Calculated properties

Calculations on mercury indium tin sulfide (HgIn$_4$SnS$_8$) (R3m) with DFT (r2SCAN) yield an intensity reflection coefficient at 450 nm of 30 %, an intensity reflection coefficient at 550 nm of 26 %, an intensity reflection coefficient at 633 nm of 24 % and an intensity reflection coefficient at 650 nm of 23 %. With DFT (r2SCAN), we obtain for the La-Rh-Ga compound LaRh$_2$Ga$_5$ (Immm) an intensity reflection coefficient at 450 nm of 48 %, an intensity reflection coefficient at 550 nm of 56 %, an intensity reflection coefficient at 633 nm of 56 % and an intensity reflection coefficient at 650 nm of 57 %. With DFT (r2SCAN), we obtain for Zr5Nb (P-62m) an intensity reflection coefficient at 450 nm of 61 %, an intensity reflection coefficient at 550 nm of 65 %, an intensity reflection coefficient at 633 nm of 65 % and an intensity reflection coefficient at 650 nm of 64 %. Calculations on barium nickel silicide (BaNiSi) (Pnma) with DFT (r2SCAN) yield an intensity reflection coefficient at 450 nm of 37 %, an intensity reflection coefficient at 550 nm of 43 %, an intensity reflection coefficient at 633 nm of 45 % and an intensity reflection coefficient at 650 nm of 46 %. With DFT (r2SCAN), we obtain for the Nd-Ni-Ga compound NdNiGa (Pnma) an intensity reflection coefficient at 450 nm of 49 %, an intensity reflection coefficient at 550 nm of 53 %, an intensity reflection coefficient at 633 nm of 52 % and an intensity reflection coefficient at 650 nm of 51 %. Calculations on niobium telluride (Nb$_3$Te$_4$) (P6$_3$/m) with r2SCAN+rVV10 yield an intensity reflection coefficient at 450 nm of 39 %, an intensity reflection coefficient at 550 nm of 41 %, an intensity reflection coefficient at 633 nm of 47 % and an intensity reflection coefficient at 650 nm of 48 %. With DFT (r2SCAN), we obtain for the Zr-Ga compound Zr$_3$Ga$_7$ (C2/m) an intensity reflection coefficient at 450 nm of 56 %, an intensity reflection coefficient at 550 nm of 56 %, an intensity reflection coefficient at 633 nm of 55 % and an intensity reflection coefficient at 650 nm of 54 %. With DFT (r2SCAN), we obtain for the Mg-Pd-Al compound Mg$_2$PdAl$_3$ (R$\bar{3}$m) an intensity reflection coefficient at 450 nm of 70 %, an intensity reflection coefficient at 550 nm of 65 %, an intensity reflection coefficient at 633 nm of 68 % and an intensity reflection coefficient at 650 nm of 68 %.